DFT results

Sr<sub>2</sub>FeTiO<sub>6</sub> (space group Fm-3m, #225) | r²SCAN | calculated band gap: 0.00 eV
CsLiO (space group Cmce, #64) | r2SCAN+rVV10 shifted to the HSE06 gap | refractive index at long wavelengths: 1.85 | electronic permittivity: 3.41 | refractive index at 589 nm: 1.90 | birefringence at long wavelengths: 0.113 | birefringence at 589 nm: 0.130 | Abbe number: 22
WFe3 (space group Pm-3m) | r²SCAN | density: 12.18 g/cm³ | mean distance to the nearest neighbour: 2.568 Å | lattice constant a: 3.631 Å | mean distance from the Fe site to its 12 nearest neighbours: 2.568 Å
La<sub>3</sub>Rh<sub>2</sub>ZnGa<sub>2</sub> (space group Ima2, #46) | GGA-PBEsol | calculated band gap: 0.00 eV